DFT results

Compound & Symmetry & Theory & Result \\
\hline
Nb12NiGa3 & Pmmm & DFT (r2SCAN) & mean Bader basin volume (Nb) 16.9 Å³; mean Bader basin volume (Ni) 16.3 Å³; mean Bader basin volume (Ga) 17.6 Å³ \\
CaRb$_2$F$_4$ & I4/mmm & DFT (r2SCAN) & mean Bader basin volume (Rb) 26.8 Å³; mean Bader basin volume (Ca) 11.1 Å³; mean Bader basin volume (F) 17.5 Å³ \\
GaYSr & Cmcm & DFT (r2SCAN) & mean Bader basin volume (Sr) 36.6 Å³; mean Bader basin volume (Y) 33.2 Å³; mean Bader basin volume (Ga) 32.9 Å³ \\
In$_8$Ba & I4/mmm & DFT (r2SCAN) & mean Bader basin volume (Ba) 28.2 Å³; mean Bader basin volume (In) 28.7 Å³ \\
Li2ZrTeO6 & R3 & DFT (r2SCAN) & mean Bader basin volume (Li) 3.1 Å³; mean Bader basin volume (Zr) 10.1 Å³; mean Bader basin volume (Te) 8.3 Å³; mean Bader basin volume (O) 13.8 Å³ \\
VNi$_2$S$_3$ & P2$_1$/m & r²SCAN+rVV10 & mean Bader basin volume (Ni) 11.0 Å³; mean Bader basin volume (V) 9.0 Å³; mean Bader basin volume (S) 21.8 Å³ \\
C$_8$H$_5$CuN$_2$O$_2$ & P2$_1$/c & r²SCAN+rVV10 & mean Bader basin volume (Cu) 14.8 Å³; mean Bader basin volume (C) 8.7 Å³; mean Bader basin volume (O) 15.2 Å³; mean Bader basin volume (N) 11.8 Å³; mean Bader basin volume (H) 5.8 Å³ \\
AuRuLa$_3$ & Pnma & DFT (r2SCAN) & mean Bader basin volume (La) 26.0 Å³; mean Bader basin volume (Ru) 30.1 Å³; mean Bader basin volume (Au) 36.6 Å³ \\
PdIr$_3$La$_2$Sb$_4$ & P$\bar{4}$m2 & DFT (r2SCAN) & mean Bader basin volume (La) 22.3 Å³; mean Bader basin volume (Ir) 24.2 Å³; mean Bader basin volume (Pd) 20.1 Å³; mean Bader basin volume (Sb) 21.1 Å³ \\
Pt$_5$Ge & C2/m & DFT (r2SCAN) & mean Bader basin volume (Pt) 16.3 Å³; mean Bader basin volume (Ge) 10.7 Å³ \\
Ga$_2$Ni & I4/mmm & DFT (r2SCAN) & mean Bader basin volume (Ni) 13.7 Å³; mean Bader basin volume (Ga) 15.4 Å³ \\
Bi$_3$As & R3m & r²SCAN+rVV10 & mean Bader basin volume (Bi) 32.7 Å³; mean Bader basin volume (As) 28.4 Å³ \\
Zn$_9$Ag$_2$Y & R$\bar{3}$m & DFT (r2SCAN) & mean Bader basin volume (Y) 15.9 Å³; mean Bader basin volume (Ag) 19.6 Å³; mean Bader basin volume (Zn) 14.9 Å³ \\
CuBa$_2$O$_2$I & P2$_1$/m & r²SCAN+rVV10 & mean Bader basin volume (Ba) 28.0 Å³; mean Bader basin volume (Cu) 22.9 Å³; mean Bader basin volume (O) 17.2 Å³; mean Bader basin volume (I) 54.0 Å³ \\
Ga$_2$Ir$_3$La & P6/mmm & DFT (r2SCAN) & mean Bader basin volume (La) 20.4 Å³; mean Bader basin volume (Ir) 20.7 Å³; mean Bader basin volume (Ga) 11.7 Å³ \\
WCuAl2 & Cmmm & DFT (r2SCAN) & mean Bader basin volume (W) 26.9 Å³; mean Bader basin volume (Cu) 15.2 Å³; mean Bader basin volume (Al) 7.7 Å³ \\
Ga$_2$Ag$_4$MgCa & R$\bar{3}$m & DFT (r2SCAN) & mean Bader basin volume (Ca) 13.6 Å³; mean Bader basin volume (Mg) 5.9 Å³; mean Bader basin volume (Ag) 23.2 Å³; mean Bader basin volume (Ga) 19.4 Å³ \\
InScMnTe$_3$ & Pnma & r²SCAN+rVV10 & mean Bader basin volume (Mn) 15.1 Å³; mean Bader basin volume (Sc) 12.0 Å³; mean Bader basin volume (In) 29.2 Å³; mean Bader basin volume (Te) 41.2 Å³ \\
Pt$_2$IrNi$_2$ & R$\bar{3}$m & DFT (r2SCAN) & mean Bader basin volume (Ni) 10.5 Å³; mean Bader basin volume (Ir) 15.4 Å³; mean Bader basin volume (Pt) 15.6 Å³ \\
Tl$_4$NaI$_5$ & Immm & r²SCAN+rVV10 & mean Bader basin volume (Na) 10.9 Å³; mean Bader basin volume (Tl) 33.4 Å³; mean Bader basin volume (I) 51.5 Å³ \\
Au$_2$AgMgSr & I$\bar{4}$m2 & DFT (r2SCAN) & mean Bader basin volume (Sr) 19.2 Å³; mean Bader basin volume (Mg) 7.2 Å³; mean Bader basin volume (Ag) 25.0 Å³; mean Bader basin volume (Au) 31.7 Å³ \\
Mg$_3$La$_2$SiP$_6$ & Pnma & DFT (r2SCAN) & mean Bader basin volume (La) 21.1 Å³; mean Bader basin volume (Mg) 6.2 Å³; mean Bader basin volume (Si) 9.3 Å³; mean Bader basin volume (P) 30.6 Å³ \\
C$_{13}$H$_{17}$NO$_4$S & P2$_1$ & r²SCAN+rVV10 & mean Bader basin volume (C) 9.6 Å³; mean Bader basin volume (H) 6.4 Å³; mean Bader basin volume (O) 15.9 Å³; mean Bader basin volume (N) 14.3 Å³; mean Bader basin volume (S) 4.1 Å³ \\
Pd$_2$Rh$_7$Y$_3$ & R$\bar{3}$m & DFT (r2SCAN) & mean Bader basin volume (Y) 14.7 Å³; mean Bader basin volume (Rh) 18.4 Å³; mean Bader basin volume (Pd) 17.4 Å³ \\
FeEu$_2$H$_6$ & Fm$\bar{3}$m & DFT (r2SCAN) & mean Bader basin volume (Eu) 18.9 Å³; mean Bader basin volume (Fe) 10.8 Å³; mean Bader basin volume (H) 7.9 Å³ \\
NaCo2(SO3)2(OH)·H2O & #2 & r²SCAN+U+rVV10 & mean Bader basin volume (Na) 9.0 Å³; mean Bader basin volume (Co) 9.4 Å³; mean Bader basin volume (H) 1.8 Å³; mean Bader basin volume (S) 13.8 Å³; mean Bader basin volume (O) 14.2 Å³ \\
Hf2Zn2Sn & Cmmm & DFT (r2SCAN) & mean Bader basin volume (Hf) 16.7 Å³; mean Bader basin volume (Zn) 16.7 Å³; mean Bader basin volume (Sn) 24.9 Å³ \\
SnEu$_2$S$_4$ & Pbam & r²SCAN+rVV10 & mean Bader basin volume (Eu) 19.4 Å³; mean Bader basin volume (Sn) 16.3 Å³; mean Bader basin volume (S) 28.0 Å³ \\
NICl & P2$_1$/c & r²SCAN+rVV10 & mean Bader basin volume (N) 19.0 Å³; mean Bader basin volume (I) 40.8 Å³; mean Bader basin volume (Cl) 29.0 Å³ \\
Co$_6$MoNb & Pmm2 & DFT (r2SCAN) & mean Bader basin volume (Nb) 12.7 Å³; mean Bader basin volume (Mo) 13.8 Å³; mean Bader basin volume (Co) 11.8 Å³ \\
GaIrRhHf & I$\bar{4}$m2 & DFT (r2SCAN) & mean Bader basin volume (Hf) 11.7 Å³; mean Bader basin volume (Rh) 17.3 Å³; mean Bader basin volume (Ir) 20.5 Å³; mean Bader basin volume (Ga) 12.2 Å³ \\
C$_7$H$_8$Br$_3$N & P2$_1$/c & r²SCAN+rVV10 & mean Bader basin volume (C) 10.0 Å³; mean Bader basin volume (H) 5.3 Å³; mean Bader basin volume (N) 13.5 Å³; mean Bader basin volume (Br) 36.3 Å³ \\